When Pt substituting for Pd (9-fold site) in Pd3Te2 in Cmcm (8.33% Pt) is calculated with r²SCAN+SOC, the density of states within about 0.4 eV of the Fermi energy is 0.528 states/eV per atom.
When a CsAgSe₄(100) slab in P2₁2₁2₁, orthorhombic (slab thickness = 8.6 Å) is calculated with PBEsol+D3(BJ) (remark: doubtful: it includes the strain energy of another functional's geometry), the specific surface energy is 0.61 J m-2.
When Ca2CeThP4 in P2/m is calculated with r²SCAN+rVV10, the bulk modulus B0 is 73 GPa.
When CsScH₂P₂O₈ in P2₁/c, monoclinic (uniaxial strain ∥ [100]: +3%) is calculated with vdW-DF-C09, the orientationally averaged effective hole mass (harmonic average) is 4.292 m₀.
We ran r²SCAN on HfRhZnAl in F4̄3m, cubic and found that its shear modulus is 39.0 GPa, its Young's modulus (Y) is 108 GPa, its Poisson's ratio σ is 0.39, its D_calc is 9.97 g/cm3, its inverse volume compressibility is 162 GPa and its universal elastic anisotropy (AU) is 4.0.
We ran r²SCAN+rVV10 on a RhTe₂ contact to 1L-ZrSe₃ and found that its ideal work of separation (unrelaxed) is 0.300 J m-2, its interface distance d is 3.505 Å, its work function Φ of the contact is 5.186 eV and its change in vacuum level upon adsorption of the 2D material is -0.109 eV.
We ran r²SCAN+U+rVV10 on Cs3TlV2Cl9 in C2/m and found that its Bader partial charge averaged over Cs sites is 0.88 e, its Bader partial charge averaged over Tl sites is 0.75 e, its Bader partial charge averaged over V sites is 1.64 e and its Bader partial charge averaged over Cl sites is -0.74 e.
We ran r²SCAN+rVV10 on Zn2AuInSn2Te8 in P222 and found that its net magnetic moment μ is 0.00 μB per atom.
When NaAg2InF8 in I422 is calculated with r²SCAN, the avg. Bader vol. (Na) is 8.0 Å^3, the avg. Bader vol. (Ag) is 15.4 Å^3, the avg. Bader vol. (In) is 10.8 Å^3 and the avg. Bader vol. (F) is 13.1 Å^3.
When NiIn₄Ag in P4/mmm, tetragonal (under biaxial strain of +0.5% in the (001) plane) is calculated with r²SCAN-L, the density of states within about 0.2 eV of the Fermi energy is 0.419 states/eV per atom.
We ran r²SCAN on Mg₅Ga₃ in Fmmm, orthorhombic and found that its avg. Bader vol. (Mg) is 8.0 Å^3 and its avg. Bader vol. (Ga) is 38.2 Å^3.
We ran r²SCAN+rVV10 on K2Pb2Te2S in C2/m and found that its E_hull is 89 meV atom⁻¹, its cohesive energy (E_coh) is 3.08 eV atom⁻¹, its D_calc is 5.02 g/cm3 and its formation energy with SOC is -0.732 eV atom⁻¹.
When C₁₀H₆Ag₂N₁₀O₆ in C2/c, monoclinic is calculated with r²SCAN+rVV10, the atomic volume is 10.9 Å3/atom.
We ran r²SCAN+U on Bi₆FeTi₄O₁₈ in Fmm2, orthorhombic and found that its a-axis electron effective mass is 0.50 m₀ and its me* along c is 0.66 m₀.
When valence-band holes in SrAs₂O₆ in P3̄1m, trigonal is calculated with r²SCAN+SOC (remark: The holes are so heavy that they may hop rather than move in bands, which the calculation assumes), the Seebeck coefficient at 900 K and a carrier concentration of 1e+18 cm⁻³ is 917 μV/K, the Seebeck coefficient at 900 K and a carrier concentration of 1e+19 cm⁻³ is 718 μV/K, the Seebeck coefficient at 900 K and a carrier concentration of 1e+20 cm⁻³ is 520 μV/K and the Seebeck coefficient at 900 K and a carrier concentration of 1e+21 cm⁻³ is 322 μV/K.
We ran r²SCAN+rVV10 with HSE06 band edges on the point defect S_Ge in Ge₂SeS in Pmc2₁, orthorhombic (site multiplicity 2, Wyckoff letter b, coordinates 0.5, 0.36, 0.25) (remark: further charges may be stable) and found that its (0/2-) charge transition level above the VBM is 0.66 eV and its (0/2-) charge transition level below the CBM is 0.89 eV.
We ran r²SCAN on keithconnite (Pd₂₀Te₇) and found that its density of states at the Fermi energy including spin-orbit interaction is 0.47 per eV per atom.
When amorphous Si oxynitride with 45% N is calculated with r²SCAN+rVV10 (remark: a learned potential made the glass), the average Born effective charge of N is -2.16 e, the average Born effective charge of O is -1.79 e and the average Born effective charge of Si is 3.20 e.
We ran PET-OMat-S (machine-learned potential) on NiCr₂S₄ in Fd3̄m, cubic and found that its minimum optical phonon frequency ω_min at the Γ point (imaginary modes negative) is -58.18 1/cm.
We ran r²SCAN+rVV10 with HSE06 band edges on I4/mmm ZrH2(101) on Cmcm BaPdS2(010) (remark: this method failed a lab check: a barrier's change between two metals on one substrate) and found that its Schottky barrier height for electrons is 0.11 eV and its Schottky barrier height for holes is 1.09 eV.
When CsKSiF2Br2Cl2 in F222 is calculated with HSE, the D_calc is 2.973 g/cm3, the mean nearest-neighbour (NN) spacing is 2.375 Å, the lattice parameter along the a axis is 9.747 Å, the unit-cell parameter b is 10.14 Å, the c-axis lattice parameter is 10.60 Å and the average distance from Cs to its 12 nearest neighbors is 3.631 Å.
We ran r²SCAN on CaInF₃ in R3m, rhombohedral and found that its elastic stiffness C11 is 82.6 GPa, its elastic stiffness C12 is 45.4 GPa, its elastic stiffness C13 is 29.0 GPa, its elastic stiffness C33 is 31.9 GPa, its elastic stiffness C44 is 23.5 GPa and its elastic stiffness C14 is 5.2 GPa.
We ran r²SCAN+rVV10 on F-43m CdS(110) on P42/mnm MgF2(101), fit 2 and found that its work of separation per unit area is 0.368 J m-2, its minimum interfacial distance is 2.33 Å and its dipole potential step across the interface is 0.111 eV.
When Te vacancy in Cu2HgSiTe3Se in Cm (site 2a at 0.64 0 0.21, in the growth that favours it most) is calculated with r²SCAN+rVV10 with HSE06 band edges (remark: further charges may be stable), the ΔHf (EF = E_VBM + Eg/2) is 1.71 eV.
We ran HSE on C₁₃H₁₃ClCuN₂O₃ in P1̄, triclinic and found that its size of the largest magnetic moment inside any copper atomic sphere is 0.72 μB.
When α-VTeO₄ in P2₁/c, monoclinic is calculated with r²SCAN+U+rVV10, the centroid of the V-projected phonon DOS is 357 1/cm, the centroid of the Te-projected phonon DOS is 177 1/cm and the centroid of the O-projected phonon DOS is 447 1/cm.
We ran r²SCAN+rVV10 with HSE06 band edges on orthorhombic V₂C(010) on rhombohedral SrCN₂(112̄0) (remark: this method failed a lab check: a barrier's change between two metals on one substrate) and found that its Schottky barrier height for electrons is 1.71 eV and its Schottky barrier height for holes is 2.70 eV.
When the point defect O_As in Sr₂MgAs₂ in Cmc2₁, orthorhombic (at (0, 0.17, 0.73), Wyckoff 4a) is calculated with r²SCAN+rVV10 with HSE06 band edges, the 300 K emission peak width (FWHM) for capture of a VBM hole by the 0 charge state is 0.37 eV.
When CuGaSe₂ in P3m1, trigonal is calculated with r²SCAN+SOC (remark: The undoped crystal's own electrons and holes change the coefficient by 10 μV/K or more up to 10²⁰ per cm³ at 300 K, up to 10²¹ at 600 K and up to 10²¹ at 900 K, and the second set's often at heavier doping and lower temperature too. Those values, of which some even have their sign reversed, hang on the overlap, and on giving electrons and holes the same relaxation time. r2SCAN can close a real gap. HSE06 gives these bands no gap), the σaa/τ at zero doping and T = 300 K is 24 ×10¹⁸ per Ω m s, the σaa/τ at zero doping and T = 600 K is 30 ×10¹⁸ per Ω m s, the σaa/τ at zero doping and T = 900 K is 37 ×10¹⁸ per Ω m s, the relaxation-time-normalized electrical conductivity of the undoped crystal parallel to the c axis at 300 K is 12 ×10¹⁸ per Ω m s, the relaxation-time-normalized electrical conductivity of the undoped crystal parallel to the c axis at 600 K is 16 ×10¹⁸ per Ω m s and the relaxation-time-normalized electrical conductivity of the undoped crystal parallel to the c axis at 900 K is 20 ×10¹⁸ per Ω m s.
We ran r²SCAN+rVV10 on NbS₂Br₂ in C2/m, monoclinic (300 K) and found that its cutoff frequency for 50% of the phonon heat transport in 100 nm grains is 52 1/cm and its cutoff frequency for 90% of the phonon heat transport in 100 nm grains is 109 1/cm.
We ran r²SCAN with HSE06 band edges on the point defect S_B in SrB₂S₄ in P2₁/c, monoclinic (at (0.27, 0.73, 0.82), Wyckoff 4e, for the growth condition that minimizes the defect's E_f) (remark: further charges may be stable) and found that its ΔHf (EF = E_VBM + Eg/2) is 2.31 eV.
When monolayer PtTe2 on Pd(110) is calculated with r²SCAN+rVV10, the ideal work of separation (unrelaxed) is 2.222 J m-2, the interface distance d is 1.972 Å and the work function Φ of the contact is 4.850 eV.